According to r²SCAN, KSn(CO3)(PO4) in P21 has an E_hull of 15 meV/atom, a cohesive energy of 5.19 eV per atom, a density of 3.33 g cm⁻³ and a DFT+SOC formation energy of -2.010 eV per atom.
At the r²SCAN level, Sr7Ru6O21 in R3 shows an atomic volume of 12.4 Å3/atom.
According to r2SCAN+rVV10, C₆H₈O₄Zn in No. 2 has a shear modulus of elasticity of 10.6 GPa, a Young's modulus E of 27.2 GPa, a Poisson's coefficient ν of 0.28, a density of 2.01 g cm⁻³, a bulk modulus of 19.0 GPa and a universal anisotropic index of 2.1.
According to r²SCAN, LaFeBC in No. 129 (remark: metallic, and in good metals electrons carry most of the heat) has a B/G of 1.90, a longitudinal sound velocity of 5.68 km s⁻¹, a transverse wave speed c_T of 3.16 km s⁻¹, a mean sound velocity v_m of 3.51 km s⁻¹, a Debye temperature (Θ_D) of 428 K and a minimum lattice contribution to the thermal conductivity of 1.1 W/mK.
At the r2SCAN+rVV10 level, K₄Pa₃USe₈ in No. 166 shows a partial DOS of Pa 6d states at E_F per eV and Pa atom of 0.42, a partial DOS of Pa 5f states at E_F per eV and Pa atom of 1.03, a partial DOS of U 6d states at E_F per eV and U atom of 0.57, a partial DOS of U 5f states at E_F per eV and U atom of 0.31 and a partial DOS of Se 4p states at E_F per eV and Se atom of 0.041.
According to WC, NbTaMo₄ in No. 35 has a N(E) within ~0.2 eV of E_F of 0.555 states/eV per atom.
At the r2SCAN with HSE06 band edges level, Mn_Ge in rutile GeO₂ in No. 136 (under the most favorable growth conditions for the defect) shows a formation energy ΔE_f with the Fermi level at the center of the bandgap of -0.02 eV.
At the HSE06 with spin–orbit coupling level, electrons in Lu4Zr3O12 in P1 shows a thermoelectric power (TEP) at 300 K with doping of 1e+18 per cubic centimetre of -675 uV/K, a thermoelectric power (TEP) at 300 K with doping of 1e+19 per cubic centimetre of -477 uV/K, a thermoelectric power (TEP) at 300 K with doping of 1e+20 per cubic centimetre of -283 uV/K and a thermoelectric power (TEP) at 300 K with doping of 1e+21 per cubic centimetre of -113 uV/K.
According to r2SCAN with HSE06's shift, melt-quenched amorphous TiO₂-La₂O₃-BaO-ZrO₂ (molar ratio 60:17.6:14.1:8.2) (remark: a learned potential made the glass) has a calculated band gap energy by the Tauc method of 4.510 eV and a refractive index (633 nm) of 2.129.
According to r2SCAN+rVV10, Mg(BF₄)₂ in No. 15 has a mean atoms-in-molecules (AIM) charge on Mg of 1.81 e, a mean atoms-in-molecules (AIM) charge on B of 2.52 e and a mean atoms-in-molecules (AIM) charge on F of -0.86 e.
According to r2SCAN+D4, MgZnCd₂Te₄ in No. 6 has an average high-frequency dielectric constant of 6.745 and a direction-averaged n(0) of 2.597.
At the HSE level, Feᵢ in alpha-Si₃N₄ (remark: further charges may be stable) shows a charge-state transition level (+2/+1) referenced to the VBM of 1.92 eV and a charge-state transition level (+2/+1) under the CBM of 4.21 eV.
According to HSE06 with spin–orbit coupling, hole carriers in wurtz-stannite Li₂CdGeO₄ has a thermoelectric power (TEP) at 300 K with doping of 1e+18 per cubic centimetre of 729 uV/K, a thermoelectric power (TEP) at 300 K with doping of 1e+19 per cubic centimetre of 531 uV/K, a thermoelectric power (TEP) at 300 K with doping of 1e+20 per cubic centimetre of 335 uV/K and a thermoelectric power (TEP) at 300 K with doping of 1e+21 per cubic centimetre of 161 uV/K.
According to LDA, CaSc₂Ni₃ in No. 123 has a N(E) within ~0.2 eV of E_F of 0.640 states/eV per atom.
According to HSE06 with spin–orbit coupling, hole carriers in RhAsS₄ in No. 12 has a thermoelectric power (TEP) at 900 K with doping of 1e+18 per cubic centimetre of 752 uV/K, a thermoelectric power (TEP) at 900 K with doping of 1e+19 per cubic centimetre of 558 uV/K, a thermoelectric power (TEP) at 900 K with doping of 1e+20 per cubic centimetre of 361 uV/K and a thermoelectric power (TEP) at 900 K with doping of 1e+21 per cubic centimetre of 178 uV/K.
At the r²SCAN level, Y₂Al in No. 139 shows a CIE 1976 lightness of 77, a colour parameter a* of 0.00, a CIELAB b* (+ yellow, − blue) of 5 and a C* of 5.
At the r²SCAN level, Pd3Au4Bi in I4/mmm shows a partial DOS of Pd 4d states at E_F per eV and Pd atom of 0.37, a partial DOS of Au 5d states at E_F per eV and Au atom of 0.10, a partial DOS of Bi 6s states at E_F per eV and Bi atom of 0.044 and a partial DOS of Bi 6p states at E_F per eV and Bi atom of 0.47.
At the r2SCAN+rVV10 with HSE06 band edges level, Ba on In's site in Ba3InSe4Br in I4/mcm (in the growth that favours it most) shows a formation energy at the VBM for charge state +3 of 1.72 eV, a formation energy at the VBM for charge state +2 of 2.42 eV, a formation energy at the VBM for charge state +1 of 2.67 eV, a formation energy at the VBM for charge state 0 of 3.30 eV and a formation energy at the VBM for charge state -1 of 4.35 eV.
At the r²SCAN level, PdAgAuSn₂ in No. 129 shows an abs. cross section per particle volume (small sphere in water, 400–700 nm) of 13 μm²/μm³ and an abs. cross section per particle volume (small sphere in water, 700–1350 nm) of 2.9 μm²/μm³.
At the HSE level, Al vacancy in GaAl3As4 in P-43m shows a charge-state transition level (+3/+1) referenced to the VBM of 0.45 eV, a charge-state transition level (+3/+1) under the CBM of 1.45 eV, a charge-state transition level (+1/-1) referenced to the VBM of 0.82 eV, a charge-state transition level (+1/-1) under the CBM of 1.08 eV, a charge-state transition level (-1/-2) referenced to the VBM of 0.91 eV and a charge-state transition level (-1/-2) under the CBM of 0.99 eV.
According to r²SCAN, Ta₂VMo in No. 123 has a reflectance at 450 nm of 50 %, a reflectance at 550 nm of 51 %, a reflectance at 633 nm of 53 % and a reflectance at 650 nm of 54 %.
According to r2SCAN with spin–orbit coupling, Mn₅Co₆Ge in No. 71 has a magnetic polarization J (spin only) of 1.78 T.
According to GGA-PBEsol, Li₃Y₂ScS₃Te₃ in No. 157 has a directionally averaged hole effective mass (harmonic mean) of 0.340 m₀, a shear modulus (VRH average) of 14.93 GPa, a Hill-averaged Young's modulus of 40.08 GPa, a maximum phonon frequency at Γ (simulation cell) of 383.1 cm-1, an enthalpy of mixing ΔH_mix from the P3m1 end members LiYSTe and LiScSTe of 4.727 meV/atom and a Poisson's ratio ν_H in the Hill approximation of 0.342.
At the r²SCAN level, Sc2WB6 in R-3m shows a ρ_ph(300 K) along the best-conducting direction (r2SCAN) of 10.39 μΩ cm, a r2SCAN electrical resistivity anisotropy ratio (max/min) of 1.23, a phonon contribution to the resistivity at 77 K (Ziman formula, r2SCAN meta-GGA) of 0.97 μΩ cm, a temperature coefficient of the phonon-limited resistivity at 300 K in r2SCAN of 0.480 % per K, a τ_Drude (300 K, r2SCAN) of 48.6 fs and a plasma energy ħω_p (r2SCAN) of 2.91 eV.
According to r²SCAN, Y2IrPt3Ga4 in P-4m2 has an abs. cross section per particle volume (small sphere in water, 400–700 nm) of 21 μm²/μm³ and an abs. cross section per particle volume (small sphere in water, 700–1350 nm) of 5.6 μm²/μm³.
According to r²SCAN, Sr₂GaSn₆ in No. 38 has an EFG tensor eigenvalue V_zz for Ga of -2.20 ×10²¹ V/m², an electric field gradient asymmetry η at the gallium nucleus of 0.99, a modulus of the gallium nuclear quadrupole coupling e²Qq/h of 9.10 MHz and a max. NQR freq. (Ga) of 5.24 MHz.
At the r²SCAN level, MgZn2As2 in P-3m1 shows a mean LO phonon frequency ω_LO of 30 meV.
According to r²SCAN, Mg₂ZnS₃ in No. 9 has a ΔH_f of -1.41 eV per atom.
At the GGA-PBEsol level, MgHgTe₂ in No. 31 shows a calculated energy band gap of 0.56 eV.
According to HSE06 with spin–orbit coupling, holes in SrYAuTe3 in P21/m has a thermoelectric power (TEP) at 300 K with doping of 1e+18 per cubic centimetre of 391 uV/K, a thermoelectric power (TEP) at 300 K with doping of 1e+19 per cubic centimetre of 204 uV/K, a thermoelectric power (TEP) at 300 K with doping of 1e+20 per cubic centimetre of 75 uV/K and a thermoelectric power (TEP) at 300 K with doping of 1e+21 per cubic centimetre of 17 uV/K.
At the r2SCAN+D4 level, Li₇I₈ in No. 12 (remark: without LO-TO splitting) shows a maximum zone-center phonon frequency (no LO-TO splitting) of 280 cm-1.
At the r2SCAN+rVV10 level, a film of HgCdTe₂ (001) (P-4m2) [zincblende (100)] on LiO (10-12) (P6₃/mmc) shows a work of separation of 0.587 J/m², a smallest cross-interface atomic separation of 2.42 Å and an interface dipole Δ of 0.350 eV.